Calculations on trigonal ordered Al₀.₈₇₅In₀.₁₂₅As (P3̄m1, no. 164) with PBEsol yield a unit-cell volume (16 atoms) of 299.6 Å³. Calculations on rhombohedral InGaAl₂O₆ (R3, no. 146) with SevenNet-l3i5+D3(BJ) (machine-learned potential) yield a unit cell volume (hexagonal axes) of 294.7 Å³ and a number of formula units Z of 3. With HSE06, we obtain for orthorhombic Ba₂AuO₃ (Immm, no. 71) a volume of the conventional unit cell of 220.7 Å³, a number of formula units Z of 2 and a volume per atom of 18.39 Å³. Calculations on Li2IrGa (F-43m) with vdW-DF2 yield a volume of the unit cell of 231.0 Å³ and a number of formula units Z of 4. With HSE12, we obtain for RuPt (P4/nmm) a volume of the conventional unit cell (Z = 2) of 56.31 Å³ and a volume per atom of 14.08 Å³. Calculations on tetragonal ordered CdSi₀.₅Ge₀.₅P₂ (I4̄, no. 82) with LDA yield a unit cell volume of 334.8 Å³ and a number of atoms in the cell of 16. Calculations on orthorhombic ordered Sc₀.₅Ga₀.₅N (Pmm2, no. 25) with PET-OMat-S (machine-learned potential) yield a volume of the conventional unit cell of 128.8 Å³ and a number of atoms in the cell of 12. Calculations on orthorhombic W₃MnB₄ (Pmm2, no. 25) with r2SCAN yield a unit-cell volume of 79.60 Å³ and a number of atoms in the cell of 8. With PBEsol, we obtain for trigonal RuCoNiAl₆ (P3m1, no. 156) a volume of the conventional unit cell of 138.1 Å³, a number of formula units Z of 1 and a volume per atom of 15.34 Å³. With r2SCAN, we obtain for chalcopyrite ZnSiAs2 (I-42d) a volume of the unit cell (Z = 4) of 343.4 Å³. Calculations on monoclinic Y₂Ag₂Te₃Se (Cm, no. 8) with PET-MAD-S 1.6 (machine-learned potential) yield a unit cell volume of 454.8 Å³ and a number of formula units Z of 2. With HSE06, we obtain for tetragonal Ta₂O₃F₄ (P4/m, no. 83) a volume of the unit cell of 304.4 Å³, a number of atoms in the cell of 18 and a volume per atom of 16.91 Å³. With rVV10, we obtain for rhombohedral BiGaSeTe₂ (R3̄m, no. 166) a unit cell volume (hexagonal axes) of 911.6 Å³ and a number of atoms in the cell of 30. Calculations on monoclinic La₂YGa₂ (C2/m, no. 12) with r2SCAN yield a unit cell volume of 571.0 Å³, a number of formula units Z of 4 and a volume per atom of 28.55 Å³. Calculations on Zn2GaMg (Pmma) with r2SCAN yield a cell volume V (8 atoms) of 131.1 Å³. Calculations on trigonal K₃PtH₆ (P3̄m1, no. 164) with HSE06 yield a unit-cell volume (10 atoms) of 218.4 Å³. Calculations on Mn2AlB2 MAB phase (Cmmm) with PBEsol yield a volume of the unit cell (10 atoms) of 88.31 Å³ and a volume per atom of 8.831 Å³. With PBEsol, we obtain for NaCuC2 (P4/mmm) a volume of the conventional unit cell (Z = 1) of 68.00 Å³ and a volume per atom of 17.00 Å³. With r2SCAN, we obtain for half-Heusler MgPtSb (F4̄3m, no. 216) a cell volume V (Z = 4) of 249.2 Å³. With BLYP, we obtain for hexagonal BaAgCu (P6̄m2, no. 187) a unit cell volume (Z = 1) of 86.63 Å³. Calculations on rhombohedral In₅Sb₄Bi (R3m, no. 160) with PBEsol yield a conventional cell volume (hexagonal axes) of 1059 Å³ and a number of atoms in the cell of 30. With r2SCAN+SOC, we obtain for triclinic Sr₂In₂Si₂PN₅ (P1, no. 1) a unit cell volume of 190.9 Å³ and a number of atoms in the cell of 12. Calculations on orthorhombic Mo₂RhNi (Pmmn, no. 59) with r2SCAN yield a unit cell volume (Z = 2) of 110.0 Å³. Calculations on cubic Ti₃Mn (Pm3̄m, no. 221) with AM05 yield a unit-cell volume of 60.67 Å³ and a number of formula units Z of 1.